First-principles data

Crystal & Space group & Functional & Computed least direct gap [eV] \\
\hline
As2CdLi4 & R3m, rhombohedral & HSE06 & 1.17 \\
MnP2Zn2 & P-3m1, trigonal & HSE06 & 1.80 \\
Hg2NiPdS4 & C2/c, monoclinic & HSE06 & 2.11 \\
H2Se4TiZn & P-1, triclinic & r2SCAN+D4 & 1.03 \\